Computed values

* CuSe in F-43m: r2SCAN+D3(BJ) volume of the conventional unit cell (Z = 4) 158.2 Å³, volume per atom 19.77 Å³
* Ca$_{3}$Ga$_{3}$N$_{5}$ in P-1: r2SCAN meta-GGA cell volume (Z = 2) 303.4 Å³, volume per atom 13.79 Å³
* Pt6CuSn in Fm-3m: MS2 conventional cell volume 483.8 Å³, number of atoms in the cell 32
* Mg$_{3}$ZnSe$_{4}$ in P-43m: r2SCAN meta-GGA cell volume 203.1 Å³, number of formula units Z 1, volume per atom 25.39 Å³
* Zr$_{2}$Mo$_{3}$Ni in R-3m: BEEF-vdW unit cell volume (hexagonal axes) 313.4 Å³, number of formula units Z 3
* Ag$_{2}$Se in P2$_{1}$/c: DFT (PBEsol) unit-cell volume 241.1 Å³, number of formula units Z 4
* CdZn$_{3}$S$_{3}$Te in P3m1: DFT (PBEsol) cell volume V 179.5 Å³, number of formula units Z 1, volume per atom 22.44 Å³
* L10 PdAu in P4/mmm: DFT-LDA volume of the conventional unit cell 30.72 Å³, number of formula units Z 1
* rhombohedral BiFeO$_{3}$ in R3c: DFT (PBEsol) volume of the conventional unit cell (hexagonal axes, 30 atoms) 363.3 Å³, volume per atom 12.11 Å³
* LiHgPb$_{2}$ in Cmmm: r2SCAN meta-GGA unit cell volume (96 atoms) 2375 Å³, volume per atom 24.74 Å³
* Bi$_{3}$O$_{4}$At in P4/mmm: r2SCAN meta-GGA conventional cell volume 158.2 Å³, number of atoms in the cell 8
* O3-type NaCrO$_{2}$: r2SCAN+U volume of the conventional unit cell (hexagonal axes, Z = 3) 121.9 Å³